Calculated properties

potassium metaarsenite (space group Cc, no. 9) | AFQMC on cohesion (with the RPA's size correction) | cohesive energy by AFQMC: 4.03 eV per atom | share of the cohesive energy that comes from correlation: 49.7 %